Simulation summary

Calculations on CoNi2CuAl4 in Pmmm, No. 47 with r2SCAN+rVV10 yield a conventional cell volume of 94.48 Å³ and a number of atoms in the cell of 8. With LDA, we obtain for fluorite IrO2 a conventional cell volume of 113.8 Å³, a number of atoms in the cell of 12 and a volume per atom of 9.485 Å³. With HSE06, we obtain for In3Ga4P2As5 in Cm, No. 8 a unit cell volume (Z = 2) of 684.3 Å³ and a volume per atom of 24.44 Å³. With SevenNet-0 (machine-learned potential), we obtain for NbVSn2O8 in Immm, No. 71 a unit cell volume of 290.8 Å³ and a number of atoms in the cell of 24. Calculations on In4AlAs4Sb in R3m, No. 160 with HISS yield a cell volume (hexagonal axes) of 841.7 Å³ and a number of formula units Z of 3. Calculations on AgPdCrF6 in R3, No. 146 with r2SCAN+U+rVV10 yield a unit cell volume (hexagonal axes, Z = 3) of 366.7 Å³ and a volume per atom of 13.58 Å³. Calculations on CaFe2P2 in I4/mmm, No. 139 with PBEsol yield a unit-cell volume (Z = 2) of 138.8 Å³. With MACE-MPA-0 (machine-learned potential), we obtain for Pb2ScNbO6 in Pmm2, No. 25 a cell volume (Z = 1) of 144.9 Å³. With HSE06, we obtain for LaGaO3 in Imma, No. 74 a conventional cell volume (Z = 4) of 235.0 Å³. With r2SCAN+D3, we obtain for Ag3F in P63/mcm, No. 193 a volume of the unit cell of 123.3 Å³ and a number of formula units Z of 2. Calculations on chalcopyrite AgGaSe2 in I-42d with r2SCAN yield a volume of the conventional unit cell of 398.0 Å³ and a number of atoms in the cell of 16. With r2SCAN, we obtain for Sm3GaO6 in Cmc21, No. 36 a cell volume (Z = 4) of 570.0 Å³. With r2SCAN+D3(BJ), we obtain for W3TiS7Te in P3m1, No. 156 a unit cell volume (12 atoms) of 228.1 Å³. Calculations on Mn4CoGe3 in P-31m with PBE yield a cell volume (16 atoms) of 215.5 Å³ and a volume per atom of 13.47 Å³. With PBEsol, we obtain for AgHg2ScSe4 in I-42m, No. 121 a unit cell volume of 443.1 Å³ and a number of formula units Z of 2. With r2SCAN, we obtain for Ti6ON2 in Pnnm a unit cell volume of 220.0 Å³, a number of atoms in the cell of 18 and a volume per atom of 12.22 Å³. Calculations on Mo6Ni7 in R-3m, No. 166 with PET-OMAD-S (machine-learned potential) yield a volume of the conventional unit cell (hexagonal axes, 39 atoms) of 485.8 Å³ and a volume per atom of 12.46 Å³. With PBE+D3(BJ), we obtain for InSe in R3m, No. 160 a conventional cell volume (hexagonal axes, 12 atoms) of 348.3 Å³ and a volume per atom of 29.03 Å³. With r2SCAN, we obtain for V2CoGe in P21/m, No. 11 a volume of the unit cell of 101.7 Å³, a number of atoms in the cell of 8 and a volume per atom of 12.71 Å³. With r2SCAN+SOC, we obtain for ZrTi2S in Cmcm, No. 63 a conventional cell volume of 261.9 Å³ and a number of formula units Z of 4. Calculations on Li2AgBiF6 in R3, No. 146 with r2SCAN yield a conventional cell volume (hexagonal axes) of 355.2 Å³, a number of formula units Z of 3 and a volume per atom of 11.84 Å³. With PBE, we obtain for Sr2SnTiO6 in Fm-3m, No. 225 a volume of the unit cell of 519.4 Å³ and a number of atoms in the cell of 40. With r2SCAN, we obtain for RhIn2 in Fm-3m a cell volume of 253.7 Å³, a number of formula units Z of 4 and a volume per atom of 21.14 Å³. Calculations on ordered MgSe0.25Te0.75 in P-4m2, No. 115 with PBEsol (remark: doubtful: two programs disagree under PBEsol) yield a unit cell volume (8 atoms) of 251.3 Å³.